First-principles data

- chalcopyrite AgAlS2 (I-42d): r2SCAN meta-GGA unit-cell volume (16 atoms) 338.6 Å³
- trigonal La<sub>2</sub>Ir (P-3m1, No. 164): HSE06 hybrid DFT unit-cell volume 107.7 Å³, number of formula units Z 1, volume per atom 35.89 Å³
- Hg2SnS4 (I-4): r2SCAN+rVV10 unit-cell volume (14 atoms) 350.6 Å³, volume per atom 25.04 Å³
- tetragonal Rh<sub>5</sub>SnSi<sub>2</sub> (I4/mcm, No. 140): DFT (PBEsol) unit-cell volume (Z = 4) 451.8 Å³, volume per atom 14.12 Å³
- TaTi3Mo2Pt2 (I4mm): PET-OMAD-S (machine-learned potential) unit-cell volume (16 atoms) 249.0 Å³
- tetragonal BaSmFe<sub>2</sub>O<sub>5</sub> (P4/mmm, No. 123): HSE06 hybrid DFT unit-cell volume (Z = 1) 116.7 Å³
- orthorhombic SnGeSi<sub>6</sub> (Amm2, No. 38): DFT (PBEsol) unit-cell volume 350.5 Å³, number of formula units Z 2
- Rb3ZnH5 (I4/mcm): r2SCAN meta-GGA unit-cell volume 712.8 Å³, number of formula units Z 4
- tetragonal yttrium tetraboride (P4/mbm, No. 127): rVV10 unit-cell volume (Z = 4) 204.0 Å³, volume per atom 10.20 Å³
- rhombohedral cesium hexafluoroaurate (R-3m, No. 166): HSE06 hybrid DFT unit-cell volume (hexagonal axes) 474.2 Å³, number of formula units Z 3
- trigonal Ge<sub>2</sub>VSbS<sub>5</sub> (P3m1, No. 156): rVV10 unit-cell volume (9 atoms) 191.2 Å³
- orthorhombic TiTaVNbO<sub>8</sub> (Pmm2, No. 25): DFT (PBEsol) unit-cell volume (Z = 1) 214.0 Å³